According to HSE06, TlPaF6 (R-3m, no. 166) has a unit cell volume (hexagonal axes) of 500.4 Å³ and a number of atoms in the cell of 24.
At the PBEsol level, W2N (ditungsten nitride) (Pnnm, no. 58) shows a volume of the unit cell (Z = 2) of 72.44 Å³ and a volume per atom of 12.07 Å³.
At the EAM (force field) level, Co2NiFe (I4/mmm, no. 139) shows a volume of the unit cell of 89.55 Å³ and a number of atoms in the cell of 8.
According to PBE, SiIn (F-43m) has a conventional cell volume of 227.1 Å³, a number of atoms in the cell of 8 and a volume per atom of 28.39 Å³.